First-principles data

Compound; Space group; Method; Result
Sc2Ga2Al5; P4/mmm; r2SCAN; unit cell volume (Z = 2) 312.1 Å³
CaMgRh2C2; Fmmm; SevenNet-l3i5 (machine-learned potential); "unit cell volume 710.0 Å³; number of formula units Z 8"
Ba3Pd3Zn3GaSi2; Cm; N12; unit cell volume (24 atoms) 554.2 Å³
YSH; P63/mmc; vdW-DF-cx; unit cell volume (Z = 2) 88.62 Å³
Zr2Ru; P4/mmm; r2SCAN; "unit cell volume 114.9 Å³; number of formula units Z 2; volume per atom 19.15 Å³"
C10H17N3O5; P-1; r2SCAN+rVV10; "unit cell volume (Z = 2) 583.8 Å³; volume per atom 8.340 Å³"
TaPtS2Se2; C2/m; rev-vdW-DF2; "unit cell volume 261.5 Å³; number of atoms in the cell 12; volume per atom 21.79 Å³"
TiFeCoGe; F-43m; r2SCAN; unit cell volume (16 atoms) 195.7 Å³
copper(I) azide (CuN3); I41/a; PBE; unit cell volume (32 atoms) 629.4 Å³
Ca2ScBiO6; R-3; r2SCAN; unit cell volume (hexagonal axes, 30 atoms) 395.2 Å³
ordered ZnSi0.75Ge0.25O3; Cm; r2SCAN; "unit cell volume 501.9 Å³; number of atoms in the cell 40; volume per atom 12.55 Å³"
TiMo3Se5Te3; Cm; r2SCAN+D3(BJ); "unit cell volume 543.6 Å³; number of atoms in the cell 24"